Calculated properties

| Crystal | Symmetry | Case | Method | Remark | Result |
|---|---|---|---|---|---|
| CrSeBr | No. 156 | nanosheet, 2 ML | DFT (LDA) | - | cleavage energy 0.17 J/m2 |
| GaPO$_{4}$ | No. 148 | - | DFT (r2SCAN) | - | hydrostatic bulk modulus 26.9 GPa |
| Ba$_{2}$Mg$_{6}$Al$_{3}$ | No. 189 | - | DFT (r2SCAN) | - | absorption of a small sphere in water (400 to 700 nm) 19 μm²/μm³; absorption of a small sphere in water (700 to 1350 nm) 7.1 μm²/μm³ |
| CaCuNiTe$_{3}$ | No. 11 | - | DFT (r2SCAN) | - | density 6.01 g/cm³; energy above competing phases 72 meV/atom; cohesive energy 3.59 eV/atom; states at Fermi level 0.36 per eV per atom |
| In$_{5}$P$_{3}$S$_{3}$ | No. 25 | - | DFT (r2SCAN) | - | volume 26.8 Å³/atom |
| Ga2GeS | R-3m | - | DFT (r2SCAN) | - | volume 18.3 Å³/atom |
| Bi1 Hf1 O6 Sr2 | P2<sub>1</sub>/c | (0 1 0) surface plane, 8.9-Å-thick slab | r²SCAN+rVV10 | - | surface energy 1.05 J/m2 |
| TaVIr2O8 | Immm | -0.5% biaxial strain in the (001) plane | optB88-vdW | - | magnetic moment 0.08 μB/atom |
| C$_{13}$H$_{13}$NO$_{3}$S | No. 2 | - | r²SCAN+rVV10 | - | electrons per atom (filled shells, C 2p) 2.9; band centre from the valence band top (filled shells, C 2p) -4.68 eV; electrons per atom (filled shells, H 1s) 0.7; band centre from the valence band top (filled shells, H 1s) -5.82 eV; electrons per atom (filled shells, O 2p) 4.6; band centre from the valence band top (filled shells, O 2p) -4.14 eV |
| Sc$_{2}$InAlN$_{4}$ | No. 99 | - | DFT (r2SCAN) | - | electron effective mass 0.31 m_e |
| ThSiS | No. 139 | conduction-band electrons | HSE06 + SOC | - | Seebeck coefficient at 300 K (doping 1e+18 per cm³) 57 μV/K; Seebeck coefficient at 300 K (doping 1e+19 per cm³) 57 μV/K; Seebeck coefficient at 300 K (doping 1e+21 per cm³) -59 μV/K |
| KTiPSe$_{5}$ | No. 12 | (110) facet, film 13.5 angstroms in thickness | DFT (LDA) | - | surface ionization energy 5.61 eV |
| BaMg$_{2}$IrAl | No. 123 | - | DFT (r2SCAN) | - | log moment slope with log volume 0.99; hydrostatic bulk modulus 59.9 GPa |
| NdFeGe$_{2}$ | No. 2 | - | DFT (r2SCAN) | - | density 7.40 g/cm³ |
| YAgAs$_{2}$ | No. 129 | - | DFT (r2SCAN) | - | states at the Fermi level per eV per atom of its element (Y 4d) 0.13; states at the Fermi level per eV per atom of its element (Ag 4d) 0.045; states at the Fermi level per eV per atom of its element (As 4s) 0.021; states at the Fermi level per eV per atom of its element (As 4p) 0.28 |
| Hf$_{2}$MoZn | No. 123 | - | DFT (r2SCAN) | - | bulk modulus 131 GPa |
| RbK2Tl3Br6 | C2/m | - | r²SCAN+rVV10 | - | energy above hull 22 meV/atom; cohesive energy 3.00 eV/atom; density 4.77 g/cm³; formation energy with spin-orbit coupling -1.401 eV/atom |
| Sr$_{2}$IrZn | No. 160 | 193Ir Mössbauer spectroscopy | r²SCAN+rVV10 | - | isomer shift against Ir metal (Ir) 1.46 mm/s |
| Sr$_{2}$Pb$_{4}$Sb$_{3}$As | No. 8 | - | DFT-PBEsol | - | density 7.338 g/cm³; mean distance to the nearest neighbour 2.996 Å; lattice constant a 18.90 Å; lattice constant b 4.495 Å; lattice constant c 7.767 Å; β of the conventional cell 97.95 ° |
| NaLaNb$_{2}$O$_{7}$ | No. 119 | - | DFT (r2SCAN) | - | mean Bader charge (Na) 0.90 e; mean Bader charge (La) 2.20 e; mean Bader charge (Nb) 2.85 e; mean Bader charge (O) -1.26 e |
| InSbS$_{3}$ | No. 62 | - | r²SCAN+rVV10 and r²SCAN | - | strongest infrared line 144 cm-1; strongest infrared line's intensity 705 km/mol; total infrared intensity 2711 km/mol; highest polar longitudinal frequency 324 cm-1 |
| Ni$_{2}$AsSe | No. 187 | - | DFT (r2SCAN) | - | magnetic moment 0.00 μB/atom |
| AgInSe$_{2}$ | No. 166 | (10$\bar{1}$4) facet, AgInSe$_{2}$ termination above AgInSe$_{2}$ | DFT (r2SCAN) | - | tensile surface stress averaged over directions 0.9 N/m |
| Ir$_{3}$Rh | No. 139 | - | r²SCAN+rVV10 | - | volume 13.9 Å³/atom |
| NbPt$_{4}$Be$_{3}$ | No. 123 | - | DFT (r2SCAN) | - | field gradient's asymmetry (Nb) 0.00 |
| Fe3Ir3Ga2 | Pmmm | - | DFT (r2SCAN) | - | resistivity times mean free path along worst axis 34.6 ×10⁻¹⁶ Ω m² |
| NaIn$_{2}$VF$_{6}$ | No. 166 | - | r²SCAN + SOC | - | orbital moments (spins along [−1 1 0.97], V) -0.040 μB; orbital moments (spins along [−1 1 −0.49], V) -0.042 μB |
| BaAg$_{2}$MgF$_{6}$ | No. 14 | - | DFT (r2SCAN) | - | mean Bader basin volume (Ag) 19.4 Å³; mean Bader basin volume (Ba) 24.0 Å³; mean Bader basin volume (Mg) 4.5 Å³; mean Bader basin volume (F) 14.1 Å³ |
| monolayer PtTeS stacked on monolayer PtTe$_{2}$ | - | - | r²SCAN+rVV10 with HSE06 band edges | unreliable, as it has next to no gap | electron barrier from the lower sheet into the upper -0.740 eV |
| Hf4TiTa | Amm2 | - | PBEsol+DMFT | - | largest lasting moment of a d shell in the paramagnet 0.362 μB; largest instantaneous moment of a d shell 1.672 μB; mass enhancement of the quasiparticles 1.076 |
| CuICl | No. 2 | - | hybrid DFT (HSE06) | - | sizes of the largest moments within atomic spheres (Cu) 0.52 μB; sizes of the largest moments within atomic spheres (I) 0.18 μB |
| FeHfF$_{6}$ | No. 71 | - | r²SCAN+U | - | largest atomic moment 3.51 μB; magnetisation 0.00 T; lead of parallel spins over the best other order -1 meV per magnetic atom |